{"compound": "monoclinic CoGeO3", "method": "Boltzmann equation in r2SCAN+U", "remark": "without scattering by spins", "ratio of the lattice thermal conductivity in r2SCAN+U at 300 K in the best direction to that in the worst": 1.8, "lattice thermal conductivity in r2SCAN+U at 300 K in the worst direction [W/(m K)]": 6.98, "mean lattice thermal conductivity at 300 K by the Boltzmann equation in r2SCAN+U [W/(m K)]": 8.98}